Simulation summary

Compound & Symmetry & Theory & Result \\
\hline
Y4Cu3Au & Pmm2, no. 25 & r2SCAN & elastic modulus c44 26.9 GPa; elastic modulus c55 3.6 GPa; elastic modulus c66 36.7 GPa \\
RbAs2S4 & P-1 & r2SCAN+rVV10 & elastic modulus c24 -1.2 GPa; elastic modulus c25 -4.0 GPa; elastic modulus c26 1.3 GPa; elastic modulus c34 9.2 GPa; elastic modulus c35 4.9 GPa; elastic modulus c36 0.3 GPa \\
MnPSe3 & R-3 & r2SCAN+rVV10 & elastic modulus c11 95.5 GPa; elastic modulus c12 29.5 GPa; elastic modulus c13 8.6 GPa; elastic modulus c33 30.3 GPa; elastic modulus c44 8.9 GPa; elastic modulus c14 -0.2 GPa \\
Y4Ni13C4 & Cmmm, no. 65 & r2SCAN & elastic modulus c11 283 GPa; elastic modulus c12 141 GPa; elastic modulus c13 101 GPa; elastic modulus c22 265 GPa; elastic modulus c23 110 GPa; elastic modulus c33 283 GPa \\
LaBi2O4I & P4/mmm, no. 123 & r2SCAN & elastic modulus c11 152 GPa; elastic modulus c12 70.2 GPa; elastic modulus c13 31.6 GPa; elastic modulus c33 76.8 GPa; elastic modulus c44 22.2 GPa; elastic modulus c66 66.8 GPa \\
Ga2Te2Se & Cc, no. 9 & r2SCAN+rVV10 and r2SCAN & elastic modulus c44 22.6 GPa; elastic modulus c55 15.9 GPa; elastic modulus c66 21.5 GPa; elastic modulus c15 -0.8 GPa; elastic modulus c25 -0.3 GPa; elastic modulus c35 -2.0 GPa \\
PdC10N2H8Br2Cl2 & P-1, no. 2 & r2SCAN+rVV10 & elastic modulus c11 19.2 GPa; elastic modulus c12 14.1 GPa; elastic modulus c13 14.5 GPa; elastic modulus c22 20.5 GPa; elastic modulus c23 10.0 GPa; elastic modulus c33 25.2 GPa \\
Y3Zn2Al9 & Immm & r2SCAN & elastic modulus c44 50.6 GPa; elastic modulus c55 61.3 GPa; elastic modulus c66 64.9 GPa \\
Zr3Ni8Au & P3m1, no. 156 & r2SCAN & elastic modulus c11 314 GPa; elastic modulus c12 135 GPa; elastic modulus c13 121 GPa; elastic modulus c33 305 GPa; elastic modulus c44 60.9 GPa; elastic modulus c14 -6.3 GPa \\
Y3Ni8In & R3m, no. 160 & r2SCAN & elastic modulus c11 210 GPa; elastic modulus c12 103 GPa; elastic modulus c13 91.3 GPa; elastic modulus c33 221 GPa; elastic modulus c44 46.9 GPa; elastic modulus c14 -11.2 GPa \\
MnPd3O6 & Cmmm, no. 65 & r2SCAN+U & elastic modulus c11 331 GPa; elastic modulus c12 152 GPa; elastic modulus c13 121 GPa; elastic modulus c22 348 GPa; elastic modulus c23 140 GPa; elastic modulus c33 290 GPa \\
beta-antimony(III,V) oxide & C2/c, no. 15 & r2SCAN & elastic modulus c44 107 GPa; elastic modulus c55 78.5 GPa; elastic modulus c66 62.5 GPa; elastic modulus c15 -28.6 GPa; elastic modulus c25 -4.3 GPa; elastic modulus c35 -54.9 GPa \\
WSb2S & C2/m, no. 12 & r2SCAN & elastic modulus c46 -6.8 GPa \\
Ca3Ga4Si2 & C2/m, no. 12 & r2SCAN & elastic modulus c11 98.4 GPa; elastic modulus c12 28.9 GPa; elastic modulus c13 33.8 GPa; elastic modulus c22 162 GPa; elastic modulus c23 35.5 GPa; elastic modulus c33 116 GPa \\
Ir3Cu2 & R-3m, no. 166 & r2SCAN & elastic modulus c11 533 GPa; elastic modulus c12 185 GPa; elastic modulus c13 159 GPa; elastic modulus c33 440 GPa; elastic modulus c44 93.5 GPa; elastic modulus c14 -32.7 GPa \\
YPd7As2 & I4/mmm & r2SCAN & elastic modulus c11 189 GPa; elastic modulus c12 121 GPa; elastic modulus c13 119 GPa; elastic modulus c33 198 GPa; elastic modulus c44 49.1 GPa; elastic modulus c66 28.3 GPa \\
Ag3ZnAl2 & Pmmn, no. 59 & r2SCAN & elastic modulus c11 136 GPa; elastic modulus c12 87.6 GPa; elastic modulus c13 79.4 GPa; elastic modulus c22 152 GPa; elastic modulus c23 70.3 GPa; elastic modulus c33 173 GPa \\
C30H32Cl2Cu2N6O2S2 & C2/m, no. 12 & r2SCAN+rVV10 & elastic modulus c46 -2.9 GPa \\
Ti2Cu2Zn & Cmmm, no. 65 & r2SCAN & elastic modulus c44 20.1 GPa; elastic modulus c55 64.8 GPa; elastic modulus c66 89.9 GPa \\
Mg2CdO3 & Cc & r2SCAN & elastic modulus c46 -21.2 GPa \\
Hf5TiRu4 & P4/mmm, no. 123 & r2SCAN & elastic modulus c11 352 GPa; elastic modulus c12 93.6 GPa; elastic modulus c13 101 GPa; elastic modulus c33 263 GPa; elastic modulus c44 84.0 GPa; elastic modulus c66 73.8 GPa \\
thortveitite-type indium digermanate & C2/m, no. 12 & r2SCAN & elastic modulus c44 70.5 GPa; elastic modulus c55 59.7 GPa; elastic modulus c66 50.4 GPa; elastic modulus c15 13.1 GPa; elastic modulus c25 24.9 GPa; elastic modulus c35 6.4 GPa \\
TbNiGe & Pnma, no. 62 & r2SCAN & elastic modulus c11 170 GPa; elastic modulus c12 57.0 GPa; elastic modulus c13 72.7 GPa; elastic modulus c22 214 GPa; elastic modulus c23 97.5 GPa; elastic modulus c33 173 GPa \\
Li2C2O2N8·4H2O & P-1, no. 2 & r2SCAN+rVV10 & elastic modulus c45 -12.6 GPa; elastic modulus c46 2.4 GPa; elastic modulus c56 2.6 GPa \\